Calculated properties

Calculations on I-42d AgAlSe2(101) on P4/nmm AgLaOS(102) with r²SCAN+rVV10 yield a work of interfacial separation of 0.71 J/m2, a minimum atom–atom distance between film and substrate of 1.74 Å and an interface dipole potential step ΔV of 0.89 eV.
Calculations on tetragonal Ni3P(101)/trigonal CaSb2O6(11-20) with r²SCAN+rVV10 (remark: this method failed a lab check: work of separation) yield a work of interfacial separation of 1.87 J/m2.
Calculations on Immm CsS(011) on Pnma CaSc2O4(001) with r²SCAN+rVV10 yield a work of interfacial separation of 0.56 J/m2, a minimum atom–atom distance between film and substrate of 2.77 Å and an interface dipole potential step ΔV of -1.52 eV.
Calculations on orthorhombic Co2Si(100)/tetragonal ZrO2(001) with r²SCAN+rVV10 (remark: this method failed a lab check: work of separation) yield a work of interfacial separation of 2.02 J/m2.
With r²SCAN+rVV10, we obtain for rhombohedral KLuS2(10-11)/cubic Si(100), fit 2 a work of interfacial separation of 1.02 J/m2, a minimum atom–atom distance between film and substrate of 2.20 Å and an interface dipole potential step ΔV of -1.94 eV.
With r²SCAN+rVV10, we obtain for tetragonal NbAs(101)/hexagonal Tm(0001) a work of interfacial separation of 3.88 J/m2, a minimum atom–atom distance between film and substrate of 2.64 Å and a contact potential difference Φ(NbAs) − Φ(Tm) of 1.90 eV.
With r²SCAN+rVV10, we obtain for cubic SiC2N4(100)/tetragonal Ca4As2O(001) a work of interfacial separation of 0.548 J/m2, a minimum atom–atom distance between film and substrate of 2.32 Å and an interface dipole potential step ΔV of 1.70 eV.
With r²SCAN+rVV10, we obtain for hexagonal LaCu2(0001)/tetragonal AgAlTe2(101) (remark: this method failed a lab check: work of separation) a work of interfacial separation of 1.40 J/m2.
With r²SCAN+rVV10, we obtain for hexagonal Be(0001)/tetragonal YSi2(001), fit 2 a work of interfacial separation of 1.87 J/m2, a minimum atom–atom distance between film and substrate of 2.18 Å and a contact potential difference Φ(Be) − Φ(YSi2) of 0.844 eV.
Calculations on trigonal HfS2(0001)/6H SiC(0001)B with r²SCAN+rVV10 yield a work of interfacial separation of 0.79 J/m2, a minimum atom–atom distance between film and substrate of 2.21 Å and an interface dipole potential step ΔV of 0.19 eV.
With r²SCAN+rVV10, we obtain for tetragonal TmOI(001)/cubic MgSc2S4(100) a work of interfacial separation of 0.18 J/m2, a minimum atom–atom distance between film and substrate of 3.78 Å and an interface dipole potential step ΔV of -0.21 eV.
With r²SCAN+rVV10, we obtain for I-42d CuGaTe2(110) on R3m GeTe(11-20) a work of interfacial separation of 0.725 J/m2, a minimum atom–atom distance between film and substrate of 2.64 Å and an interface dipole potential step ΔV of -0.00309 eV.